DFT results

orthorhombic CaAuGe (Pnma, #62); r²SCAN; elastic modulus c44 54.5 GPa; elastic modulus c55 38.0 GPa; elastic modulus c66 33.8 GPa
Na3Nd2SmTe6 (C2/m); r2SCAN+rVV10; shortest Sm–Te bond length 3.14 Å; shortest Nd–Te bond length 3.17 Å; shortest Na–Te bond length 3.22 Å
rhombohedral LaYPSe (R3m, #160); r2SCAN+rVV10; 5d orbital population per La atom (occupied states) 2.1; 4f orbital population per La atom (occupied states) 0.2; occupied La 4f band center relative to the Fermi level -2.51 eV; 4d orbital population per Y atom (occupied states) 2.0; 3p orbital population per P atom (occupied states) 3.9; occupied P 3p band center relative to the Fermi level -2.95 eV
orthorhombic TaCo2B3 (Pnma, #62); r²SCAN; mean Bader effective charge QB of Ta 1.68 e; mean Bader effective charge QB of Co 0.09 e; mean Bader effective charge QB of B -0.62 e
trigonal HfV2C3 (P-3m1, #164); HSE06; D(E) averaged from about 0.2 eV below to about 0.2 eV above EF 0.260 states/eV per atom
orthorhombic Ti2VO4 (Fdd2, #43), at T = 600 K; r2SCAN+U; 50% quantile of the κL-weighted phonon frequency distribution for a 100 nm grain size 106 cm⁻¹; 90% quantile of the κL-weighted phonon frequency distribution for a 100 nm grain size 274 cm⁻¹
monoclinic SnSbTeSe2 (P21/m, #11); r2SCAN+rVV10; enthalpy of formation -0.25 eV atom⁻¹
monoclinic Sr3Ag2Sb4 (C2/m, #12); r2SCAN+rVV10; dip position in the reflection spectrum 530 nm; reflectance at the dip minimum 36 %
monoclinic Na2ScCrS4 (P2/m, #10); r²SCAN; E_hull 24 meV per atom; atomisation energy per atom 4.31 eV atom⁻¹; ρ_calc 2.97 g cm⁻³
Ag2Cr2TiSe6 (P-31m); PBEsol; lattice parameter a 6.260 Å; c-axis lattice parameter 6.494 Å; ρ_calc 6.341 g cm⁻³; average distance from each atom to its closest neighbor 2.574 Å
SiO2 (101) (P41212)/In6WO12 (0001) (R-3); r2SCAN+rVV10; work of separation W_sep 2.11 J/m2; shortest nearest-neighbour distance across the interface 1.63 Å; interfacial dipole energy 1.68 eV
ZnSnSb2 (100) (I-42d)/ZnTe (100) (F-43m), lattice match 2; r2SCAN+rVV10; smallest atom-to-atom distance between the two slabs 2.54 Å; dipole at the interface -1.16 eV